DFT results

We ran r2SCAN on Zr2IrGa2 (P4/mbm) and found that its energy above hull is 36 meV/atom, its cohesive energy is 5.65 eV/atom, its states at Fermi level is 0.54 per eV per atom, its unenhanced Sommerfeld coefficient is 6.35 mJ/(mol K²), its density is 9.76 g/cm³ and its formation energy with spin-orbit coupling is -0.814 eV/atom.

When Zr2RuZn (P4/mmm) is calculated with r2SCAN, the energy above hull is 35 meV/atom, the cohesive energy is 5.27 eV/atom, the states at Fermi level is 0.33 per eV per atom, the unenhanced Sommerfeld coefficient is 3.16 mJ/(mol K²) and the density is 8.11 g/cm³.

We ran r2SCAN on ScCoIr (Imma) and found that its energy above hull is 95 meV/atom, its cohesive energy is 5.95 eV/atom, its states at Fermi level is 0.61 per eV per atom, its unenhanced Sommerfeld coefficient is 4.32 mJ/(mol K²), its density is 10.77 g/cm³ and its formation energy with spin-orbit coupling is -0.655 eV/atom.

When Ba10In2N3 (C2/m) is calculated with r2SCAN+rVV10, the energy above hull is 38 meV/atom, the cohesive energy is 3.32 eV/atom, the states at Fermi level is 0.35 per eV per atom, the unenhanced Sommerfeld coefficient is 12.4 mJ/(mol K²) and the density is 5.15 g/cm³.